Simulation summary

Task: estimate the r²SCAN+rVV10 result for Ni2PtS6 in C2/m (temperature: 600 K).
Answer: frequency below which heat is carried in 100 nm grains (50%) 98 cm-1 and frequency below which heat is carried in 100 nm grains (90%) 178 cm-1

Task: estimate the r²SCAN result for BaGd2PdO5 in P4/mbm (temperature: 600 K).
Answer: frequency below which heat is carried in 100 nm grains (50%) 77 cm-1 and frequency below which heat is carried in 100 nm grains (90%) 382 cm-1

Task: estimate the r²SCAN result for Ca3WO6 in R-3 (at 600 K).
Answer: frequency below which heat is carried in 100 nm grains (50%) 64 cm-1 and frequency below which heat is carried in 100 nm grains (90%) 209 cm-1

Q: What does r²SCAN give for Sr2SiO3Cl2 in I4/m (at 300 K)?
A: The frequency below which heat is carried in 100 nm grains (50%) is 46 cm-1 and the frequency below which heat is carried in 100 nm grains (90%) is 177 cm-1.

Q: What does r²SCAN give for MgCrSe2 in P4/mmm (temperature: 600 K)?
A: The frequency below which heat is carried in 100 nm grains (50%) is 83 cm-1 and the frequency below which heat is carried in 100 nm grains (90%) is 135 cm-1.

Task: estimate the r²SCAN+U result for orthorhombic HoFeO3 (temperature: 300 K).
Answer: frequency below which heat is carried in 100 nm grains (50%) 76 cm-1 and frequency below which heat is carried in 100 nm grains (90%) 297 cm-1

Q: What does r²SCAN+rVV10 give for Ba4SeS3 in Cmmm (temperature: 300 K)?
A: The frequency below which heat is carried in 100 nm grains (50%) is 56 cm-1 and the frequency below which heat is carried in 100 nm grains (90%) is 105 cm-1.

Task: estimate the r²SCAN+rVV10 result for SrCa3Se4 in Cmmm (temperature: 300 K).
Answer: frequency below which heat is carried in 100 nm grains (50%) 84 cm-1 and frequency below which heat is carried in 100 nm grains (90%) 140 cm-1

Q: What does r²SCAN give for Nb2NiRuSn2 in I-42d (temperature: 600 K)?
A: The frequency below which heat is carried in 100 nm grains (50%) is 80 cm-1 and the frequency below which heat is carried in 100 nm grains (90%) is 175 cm-1.

Q: What does r²SCAN give for Cu2BeSnS4 in I-42m (temperature: 600 K)?
A: The frequency below which heat is carried in 100 nm grains (50%) is 50 cm-1 and the frequency below which heat is carried in 100 nm grains (90%) is 86 cm-1.

Q: What does r²SCAN give for Ba(BrO3)2 in C2/c (temperature: 300 K)?
A: The frequency below which heat is carried in 100 nm grains (50%) is 39 cm-1 and the frequency below which heat is carried in 100 nm grains (90%) is 129 cm-1.

Task: estimate the r²SCAN result for BaC4O4 in I4/mcm (temperature: 600 K).
Answer: frequency below which heat is carried in 100 nm grains (50%) 53 cm-1